First-principles data

PBEsol+SOC gives zeta′-Au5Sn a ⟨v_F²⟩^(1/2) of 0.89 ×10⁶ m/s, an ω_log of 6.5 meV, a coupling-weighted RMS phonon energy of 8.4 meV, a λ⟨ω²⟩ of 33 meV², a phonon energy at 50% of the integrated e-ph coupling strength λ of 6.3 meV and a ħω_max of 18 meV.